r2SCAN meta-GGA gives orthorhombic Hf3Mn2Ga6 in Pmmn a stiffness coefficient c11 of 217 GPa, a stiffness coefficient c12 of 53.5 GPa, a stiffness coefficient c13 of 52.2 GPa, a stiffness coefficient c22 of 216 GPa, a stiffness coefficient c23 of 68.5 GPa and a stiffness coefficient c33 of 219 GPa.

PBEsol+DMFT gives orthorhombic CoPt3Ni3 in Imm2 a largest long-lived d-shell local moment in the paramagnetic state of 1.403 μB, a maximum instantaneous local moment of a d shell of 1.832 μB and a quasiparticle mass enhancement of 2.374.

DFT (PBEsol) predicts that triclinic In2AlGaSe4 in P1 (remark: doubtful) has a static dielectric constant of 26.8.

r2SCAN meta-GGA predicts that LuTi on amorphous HfO2 (remark: a learned potential made the glass) has a work function Φ of the detached electrode of 3.117 eV and a work of separation W_sep without relaxation of 4.276 J/m².

r2SCAN meta-GGA gives amorphous Co57Ni27Y16 (remark: a learned potential made the glass) a specific heat capacity in the harmonic approximation at 100 K of 0.241 J/g·K, a specific heat capacity in the harmonic approximation at 150 K of 0.308 J/g·K, a specific heat capacity in the harmonic approximation at 200 K of 0.340 J/g·K, a specific heat capacity in the harmonic approximation at 250 K of 0.357 J/g·K, a specific heat capacity in the harmonic approximation at 300 K of 0.367 J/g·K and a specific heat capacity in the harmonic approximation at 400 K of 0.377 J/g·K.

HSE06 + spin-orbit coupling predicts that monoclinic AgInTeS in Cc has a 600 K thermoelectric power (TEP) without doping of -665 μV K⁻¹ and a 900 K thermoelectric power (TEP) without doping of -472 μV K⁻¹.

r2SCAN meta-GGA predicts that the 155Gd Mössbauer spectrum of hexagonal GdPt2Sn in P6_3/mmc has a Gd IS (vs. SmPd3 source) of 0.38 mm/s, a nuclear quadrupole coupling constant of gadolinium of -3.41 mm/s, a Vzz(Gd) of -7.76 ×10²¹ V/m² and an asymmetry parameter of the electric field gradient at Gd of 0.00.

r2SCAN+rVV10 predicts that C4H12AgNS5 in Cc has a shear modulus G of 4.6 GPa, a Young's modulus of 12.3 GPa, a Poisson ratio of 0.33, a theoretical density of 2.02 g/cm³, a B of 12.5 GPa and an AU of 0.98.

r2SCAN+U gives monoclinic Mn3Sn(PO4)4 in Pm a formation energy of -2.31 eV/atom.

r2SCAN meta-GGA gives CaNF in C2/m a Vzz(Ca) of 1.40 ×10²¹ V/m², an asymmetry parameter of the electric field gradient at Ca of 0.96, a magnitude of e²qQ/h at the Ca site of 1.38 MHz, a highest nuclear quadrupole resonance frequency of calcium of 0.267 MHz, a Vzz(N) of -1.64 ×10²¹ V/m² and an asymmetry parameter of the electric field gradient at N of 0.54.

r2SCAN meta-GGA predicts that Gd3Os in Pnma has a largest spin magnetic moment in an atom-centered sphere of 7.16 μB and a stabilization energy of the best altermagnetic state over the best competing magnetic state of -11 meV per magnetic atom.

When PtTe2 (P-3m1) is measured, a = 4.018, c = 5.212 Å (CdI2 type) and the density is 10.16 g/cm³ (moncheite). r2SCAN+D3(BJ) predicts that PtTe2 in P-3m1 has a lattice parameter a of 4.041 angstrom, a c-axis length of 5.244 angstrom, a theoretical density of 10.08 g/cm³, an average nearest-neighbor distance of 2.700 angstrom and a minimum nearest-neighbour distance for Pt of 2.700 angstrom.

r2SCAN meta-GGA predicts that tetragonal KAlSe2 in I4/mcm (remark: doubtful) has a reciprocal of the direction-averaged inverse hole effective mass of 1.203 m₀.

r2SCAN+rVV10 predicts that Tl3CeSb2Te6 in C2/m has a centre of gravity of the occupied Te 5p states with respect to the top of the valence band of -2.40 eV.

Measurements on CoPSe (pyrite-type derivative, Pa-3) find a density of 6.29 g/cm³ (298 K, high-pressure modification, X-ray density). r2SCAN meta-GGA gives cubic CoPSe in P2_13 a lattice parameter a of 5.583 angstrom, a theoretical density of 6.446 g/cm³, an average nearest-neighbor distance of 2.281 angstrom and an average distance between Se and its 4 nearest neighbours of 2.363 angstrom.

When TmCrO3 (Pnma) is measured, the ordered moment is 2.58 μB (for Cr, 4.2 K). HSE06 hybrid DFT gives orthorhombic TmCrO3 (remark: 4f moments left out) a maximum magnitude of the atomic-sphere moment μ(Cr) of 2.41 μB.

r2SCAN+rVV10 shifted to the HSE06 gap predicts that triclinic C8H15ClN2O in P-1 has an E_onset (direct absorption, α = 1/μm) of 5.55 eV, a theoretical onset–gap separation (E_onset − E_gap) of 0.19 eV, an E_onset (direct absorption, α = 10/μm) of 5.84 eV, a direct optical absorption coefficient α at λ = 589 nm of 0.00 per μm and a theoretical maximum power conversion efficiency of a 0.5 μm thick solar cell from direct absorption of 0.0 %.

r2SCAN+U+rVV10 predicts that RbBa2CrBr8 in P2/m has an AFM–PM transition temperature TN of 4.5 K, a mean-field ordering temperature of 8.9 K, a Curie–Weiss temperature of -8.9 K, a spin-wave bandwidth of 1.5 meV, a maximum magnon velocity v_max of 1.4 km/s and a slowest spin-wave velocity vsw of 0.32 km/s.

r2SCAN meta-GGA predicts that ω-Fe in P6/mmm has a 3d-projected electron count per Fe site in the occupied bands of 6.7 and an occupied Fe 3d band center relative to the Fermi level of -2.80 eV.

r2SCAN meta-GGA predicts that monoclinic LiBi2NbO6 in P2_1/c has a reciprocal of the direction-averaged inverse hole effective mass of 0.965 m₀.

r2SCAN meta-GGA predicts that La2CdSi2 in P4/mbm has an intensity reflection coefficient at 450 nm of 48 %, an intensity reflection coefficient at 550 nm of 54 %, an intensity reflection coefficient at 633 nm of 51 % and an intensity reflection coefficient at 650 nm of 51 %.

the study of doping limits (r2SCAN+rVV10, against HSE06's band edges) predicts that hexagonal Ge2Sb2Te5 in P-3m1 has an EC − EF at the n-type doping limit of 0.61 eV and an E_pin(p-type) − E_VBM of -0.06 eV.

r2SCAN meta-GGA gives orthorhombic HfNbV2C4 in Pmm2 a theoretical bandgap of 0.00 eV.

r2SCAN meta-GGA gives orthorhombic NaCuCl2 in Pnma an energy above the ground-state hull of 51 meV/atom, an atomisation energy per atom of 3.19 eV/atom and a theoretical density of 2.87 g/cm³.

r2SCAN+rVV10 gives hexagonal TaB2(0001) on an apatite Ca5P3O12F(0001) substrate (remark: this method failed a lab check: work of separation) an interface separation energy of 0.683 J/m².

r2SCAN meta-GGA gives glassy Hf0.6Ti0.26Zr0.14O2 (remark: a learned potential made the glass) an εs of 20.869.

HSE06 + spin-orbit coupling predicts that p-type carriers in orthorhombic Zn2SnSiN4 in Pmn2_1 has a thermopower S with 1e+18 carriers/cm³ at 900 K of 749 μV K⁻¹, a thermopower S with 1e+19 carriers/cm³ at 900 K of 551 μV K⁻¹, a thermopower S with 1e+20 carriers/cm³ at 900 K of 354 μV K⁻¹ and a thermopower S with 1e+21 carriers/cm³ at 900 K of 165 μV K⁻¹.

r2SCAN + spin-orbit coupling gives orthorhombic AgCuS in Cmcm (remark: The undoped crystal's own electrons and holes change the coefficient by 10 μV/K or more up to 10¹⁹ per cm³ at 600 K and up to 10²⁰ at 900 K, and the second set's often at heavier doping and lower temperature too. Those values, of which some even have their sign reversed, hang on the gap, and on giving electrons and holes the same relaxation time. r2SCAN usually makes a gap too narrow. HSE06 gives these bands a gap of 1.04 eV) an intrinsic thermopower at 600 K with a scattering rate proportional to the density of states of 136 μV K⁻¹.

r2SCAN meta-GGA gives RbZnPO4 in P21 a maximum longitudinal piezoelectric stress coefficient of 0.43 C/m², a largest longitudinal piezoelectric modulus d of 5.0 pC/N, a maximum piezoelectric strain constant in shear of 7.2 pC/N, a magnitude of dh of 4.3 pC/N, an effective g33 along the optimum direction of 57.7 mV m/N and a maximum k_t² of 2.3 %.

r2SCAN meta-GGA predicts that monoclinic K3Eu(PO4)2 in P2_1/m has a stiffness coefficient c11 of 92.6 GPa, a stiffness coefficient c12 of 24.3 GPa, a stiffness coefficient c13 of 31.7 GPa, a stiffness coefficient c22 of 107 GPa, a stiffness coefficient c23 of 35.3 GPa and a stiffness coefficient c33 of 139 GPa.

r2SCAN+rVV10 gives cubic Ir(100) on an orthorhombic ZrGe2(010) substrate an interface separation energy of 5.56 J/m², a shortest nearest-neighbour distance across the interface of 2.51 angstrom and a Φ(Ir) − Φ(ZrGe2) of 1.42 eV.

r2SCAN+rVV10 gives triclinic C8H7N3O2 in P-1 an average atomic basin volume of carbon from Bader analysis of 8.6 Å^3, an average atomic basin volume of hydrogen from Bader analysis of 6.1 Å^3, an average atomic basin volume of oxygen from Bader analysis of 15.9 Å^3 and an average atomic basin volume of nitrogen from Bader analysis of 13.9 Å^3.